Task: estimate the fully quasi-harmonic phonons in HSE06 (with r²SCAN's k-mesh correction) result for PtHfO4 in Imma.
Answer: directionally averaged coefficient of linear thermal expansion at 300 K from HSE06 within the full quasiharmonic approximation 3.1 10⁻⁶/K

Task: estimate the fully quasi-harmonic phonons in HSE06 (with r²SCAN's k-mesh correction) result for ordered Ge₀.₁₂₅Si₀.₈₇₅ in P-43m, no. 215.
Answer: directionally averaged coefficient of linear thermal expansion at 300 K from HSE06 within the full quasiharmonic approximation 3.0 10⁻⁶/K